First-principles data

- Mn3Co4Ga (P4/mmm): GGA-PBEsol unit cell volume 88.94 Å³, number of atoms in the cell 8, volume per atom 11.12 Å³
- hexagonal RuZr6Se2 (P-62m): r²SCAN cell volume V (9 atoms) 179.2 Å³, volume per atom 19.91 Å³
- tetragonal Pt4CoFe3 (P4/mmm): PET-OMat-S (machine-learned potential) cell volume V 110.8 Å³, number of formula units Z 1
- α-Bi2SeO5: PET-OMat-S+D3(BJ) (machine-learned potential) unit cell volume (Z = 8) 1028 Å³, volume per atom 16.06 Å³
- monoclinic HfSc2O5 (C2/m): r²SCAN unit cell volume (Z = 2) 213.4 Å³
- cubic Au7Nb (Im-3m): GGA-PBEsol unit cell volume (Z = 2) 273.6 Å³
- rhombohedral NbScC2 (R-3m): GGA-PBE volume of the conventional unit cell (hexagonal axes) 141.4 Å³, number of formula units Z 3, volume per atom 11.78 Å³
- trigonal Sn2SrSi2 (P-3m1): GGA-PBE unit cell volume 136.9 Å³, number of atoms in the cell 5
- monoclinic Bi3AcS6 (P2_1/m): r²SCAN unit cell volume (20 atoms) 532.6 Å³, volume per atom 26.63 Å³
- tetragonal WSe3 (P4/ncc): PET-MAD-S 1.6+D3(BJ) (machine-learned potential) (remark: doubtful: it relaxed to a cell whose proportions differ from the given one's by over 8%) cell volume 435.9 Å³, number of formula units Z 4
- rhombohedral Si7P3H13 (R3m): r²SCAN volume of the conventional unit cell (hexagonal axes, 69 atoms) 1225 Å³
- rutile GeO2 (P4_2/mnm): r²SCAN unit-cell volume (6 atoms) 56.08 Å³, volume per atom 9.346 Å³